Simulation summary

WMo3S4Te4 (space group Pmm2) by PBEsol+DMFT => maximum long-time d-shell magnetic moment in the paramagnetic phase 0.037 Bohr magnetons, instantaneous d-shell moment (maximum over sites) 1.758 Bohr magnetons
Au5CoNi2 (space group No. 139) by PBEsol+DMFT => maximum long-time d-shell magnetic moment in the paramagnetic phase 1.801 Bohr magnetons, instantaneous d-shell moment (maximum over sites) 1.925 Bohr magnetons
Mg2NiGaO6 (space group No. 146), (0001)-plane biaxial strain: +1%, cell clamped out of plane by PBEsol+DMFT => maximum long-time d-shell magnetic moment in the paramagnetic phase 0.078 Bohr magnetons, instantaneous d-shell moment (maximum over sites) 1.210 Bohr magnetons, quasiparticle mass enhancement 1.049
CoPt4Ni3 (space group I4/mmm) by PBEsol+DMFT => maximum long-time d-shell magnetic moment in the paramagnetic phase 1.392 Bohr magnetons, instantaneous d-shell moment (maximum over sites) 1.841 Bohr magnetons, quasiparticle mass enhancement 2.040
monoclinic VTe2 by PBEsol+DMFT => maximum long-time d-shell magnetic moment in the paramagnetic phase 0.876 Bohr magnetons, instantaneous d-shell moment (maximum over sites) 2.109 Bohr magnetons, quasiparticle mass enhancement 1.638
CrIn2Se4 (space group No. 74) by PBEsol+DMFT => maximum long-time d-shell magnetic moment in the paramagnetic phase 3.925 Bohr magnetons, instantaneous d-shell moment (maximum over sites) 4.056 Bohr magnetons
CsScMnI6 (space group No. 149), -1.5% isotropic strain within the (0001) plane by PBEsol+DMFT => maximum long-time d-shell magnetic moment in the paramagnetic phase 4.839 Bohr magnetons, instantaneous d-shell moment (maximum over sites) 4.855 Bohr magnetons
FeC6Sn2N6 (space group No. 147) by PBEsol+DMFT => maximum long-time d-shell magnetic moment in the paramagnetic phase 0.000 Bohr magnetons, instantaneous d-shell moment (maximum over sites) 1.439 Bohr magnetons
CdRhPdZn (space group No. 216) by PBEsol+DMFT => maximum long-time d-shell magnetic moment in the paramagnetic phase 0.010 Bohr magnetons, instantaneous d-shell moment (maximum over sites) 0.964 Bohr magnetons, quasiparticle mass enhancement 1.067
bulk Janus 3R-MoSSe, P = 2 GPa by PBEsol+DMFT => maximum long-time d-shell magnetic moment in the paramagnetic phase 0.000 Bohr magnetons, instantaneous d-shell moment (maximum over sites) 1.739 Bohr magnetons
Sr2VGeO6 (space group No. 225), +1.5% shear, axes [001] and [110] by PBEsol+DMFT => maximum long-time d-shell magnetic moment in the paramagnetic phase 0.982 Bohr magnetons, instantaneous d-shell moment (maximum over sites) 1.536 Bohr magnetons
hexagonal MoP by PBEsol+DMFT => maximum long-time d-shell magnetic moment in the paramagnetic phase 0.077 Bohr magnetons, instantaneous d-shell moment (maximum over sites) 1.719 Bohr magnetons, quasiparticle mass enhancement 1.104
ordered Hf0.25Zr0.5Ti0.25N (space group No. 119), neutral antisite hafnium on the titanium sublattice (Hf_Ti), 32-atom supercell by PBEsol+DMFT => maximum long-time d-shell magnetic moment in the paramagnetic phase 0.187 Bohr magnetons, instantaneous d-shell moment (maximum over sites) 1.460 Bohr magnetons
Mg2Ni4AsP3 (space group Amm2), +3.6% shear strain between [100] and [001] by PBEsol+DMFT => maximum long-time d-shell magnetic moment in the paramagnetic phase 0.055 Bohr magnetons, instantaneous d-shell moment (maximum over sites) 0.956 Bohr magnetons, quasiparticle mass enhancement 1.184
Pd6AgAu3Sn2 (space group No. 8) by PBEsol+DMFT => maximum long-time d-shell magnetic moment in the paramagnetic phase 0.019 Bohr magnetons, instantaneous d-shell moment (maximum over sites) 0.654 Bohr magnetons, quasiparticle mass enhancement 1.019
TaV2 Laves phase (space group No. 227), magnesium dopant on a tantalum site (Mg_Ta), 1 of 8 replaced by PBEsol+DMFT => maximum long-time d-shell magnetic moment in the paramagnetic phase 0.259 Bohr magnetons, instantaneous d-shell moment (maximum over sites) 1.901 Bohr magnetons
FeAu (space group No. 123) by PBEsol+DMFT => maximum long-time d-shell magnetic moment in the paramagnetic phase 2.710 Bohr magnetons, instantaneous d-shell moment (maximum over sites) 2.835 Bohr magnetons
MoCrN (space group No. 129) by PBEsol+DMFT => maximum long-time d-shell magnetic moment in the paramagnetic phase 0.171 Bohr magnetons, instantaneous d-shell moment (maximum over sites) 1.919 Bohr magnetons, quasiparticle mass enhancement 1.236
ScFeC2 (space group No. 129), molybdenum dopant on an iron site (Mo_Fe), 1 of 8 replaced by PBEsol+DMFT => maximum long-time d-shell magnetic moment in the paramagnetic phase 0.551 Bohr magnetons, instantaneous d-shell moment (maximum over sites) 1.801 Bohr magnetons
D022-Mn3Ga (space group I4/mmm), +1% uniaxial strain along [001] by PBEsol+DMFT => maximum long-time d-shell magnetic moment in the paramagnetic phase 2.941 Bohr magnetons, instantaneous d-shell moment (maximum over sites) 3.276 Bohr magnetons
B2 CoFe, -2.4% isotropic strain within the (110) plane by PBEsol+DMFT => maximum long-time d-shell magnetic moment in the paramagnetic phase 2.307 Bohr magnetons, instantaneous d-shell moment (maximum over sites) 2.613 Bohr magnetons
Ni8AgAu3 (space group No. 187) by PBEsol+DMFT => maximum long-time d-shell magnetic moment in the paramagnetic phase 0.488 Bohr magnetons, instantaneous d-shell moment (maximum over sites) 1.033 Bohr magnetons, quasiparticle mass enhancement 3.058
Zr3Nb3Ir2 (space group No. 25), +1.12% shear, axes [100] and [001] by PBEsol+DMFT => maximum long-time d-shell magnetic moment in the paramagnetic phase 0.104 Bohr magnetons, instantaneous d-shell moment (maximum over sites) 1.740 Bohr magnetons, quasiparticle mass enhancement 1.049
FePt3Ga (space group No. 15) by PBEsol+DMFT => maximum long-time d-shell magnetic moment in the paramagnetic phase 2.799 Bohr magnetons, instantaneous d-shell moment (maximum over sites) 2.951 Bohr magnetons
BaRh3Zn2 (space group No. 191), -1.2% isotropic strain within the (0001) plane by PBEsol+DMFT => maximum long-time d-shell magnetic moment in the paramagnetic phase 0.151 Bohr magnetons, instantaneous d-shell moment (maximum over sites) 1.095 Bohr magnetons, quasiparticle mass enhancement 1.289
Ti2AlN (space group No. 194), -1.6% uniaxial deformation along [0001] by PBEsol+DMFT => maximum long-time d-shell magnetic moment in the paramagnetic phase 0.093 Bohr magnetons, instantaneous d-shell moment (maximum over sites) 1.554 Bohr magnetons, quasiparticle mass enhancement 1.163
ScFeGe (space group No. 129), platinum dopant on an iron site (Pt_Fe), 1 of 8 replaced by PBEsol+DMFT => maximum long-time d-shell magnetic moment in the paramagnetic phase 1.155 Bohr magnetons, instantaneous d-shell moment (maximum over sites) 2.032 Bohr magnetons
Ti4Co7Ni (space group No. 10) by PBEsol+DMFT => maximum long-time d-shell magnetic moment in the paramagnetic phase 0.250 Bohr magnetons, instantaneous d-shell moment (maximum over sites) 1.637 Bohr magnetons, quasiparticle mass enhancement 1.402
LaCoAs (space group I41md) by PBEsol+DMFT => maximum long-time d-shell magnetic moment in the paramagnetic phase 0.444 Bohr magnetons, instantaneous d-shell moment (maximum over sites) 1.479 Bohr magnetons, quasiparticle mass enhancement 1.576
V2WFe2 (space group No. 166) by PBEsol+DMFT => maximum long-time d-shell magnetic moment in the paramagnetic phase 1.114 Bohr magnetons, instantaneous d-shell moment (maximum over sites) 2.082 Bohr magnetons, quasiparticle mass enhancement 2.201
SrAgVTe3 (space group No. 11) by PBEsol+DMFT => maximum long-time d-shell magnetic moment in the paramagnetic phase 2.524 Bohr magnetons, instantaneous d-shell moment (maximum over sites) 2.829 Bohr magnetons
Pd6MnNiS8 (space group P2/m), -0.5% uniaxial strain along [100] by PBEsol+DMFT => maximum long-time d-shell magnetic moment in the paramagnetic phase 4.115 Bohr magnetons, instantaneous d-shell moment (maximum over sites) 4.209 Bohr magnetons